Simulation summary

CsKZnH4 [Cmcm] was studied in r2SCAN, where its distance to the convex hull equals 52 meV per atom, its cohesive energy Ec equals 2.05 eV atom⁻¹ and its volumetric mass density equals 2.76 g/cm3. Within r²SCAN with HSE06 band edges, fluorine substituting for oxygen in Ag4SiO4 [P4_2/n, #86] (in equilibrium with the phases into which the crystal would decompose) is found to have a defect formation energy ΔHD,q (q = +1, EF = EV) of 0.29 eV.